DFT results

β-Ga<sub>2</sub>O<sub>3</sub>, (S<sub>O</sub> + Ga<sub>i</sub>) complex by PBE0 (remark: S_O–Ga_i(+7) may not be converged; S_O(+4) may not be converged; the host may rearrange around S_O(+4)) → binding energy of the complex for (S<sub>O</sub>-Ga<sub>i</sub>) (q = +7) formed from S<sub>O</sub> (q = +4) + Ga<sub>i</sub> (q = +3) (positive means attraction) -2.48 eV
o-HfO<sub>2</sub> in Pca2<sub>1</sub>, (Ta<sub>Hf</sub> + Zr<sub>Hf</sub>) complex by hybrid DFT (HSE06) → binding energy of the complex for Fermi level at the host's own trapped hole's level (positive means attraction) 0.01 eV, binding energy of the complex for E<sub>F</sub> = E<sub>v</sub> + E<sub>g</sub>/2 (positive means attraction) 0.01 eV, binding energy of the complex for neutral defects (positive means attraction) 0.01 eV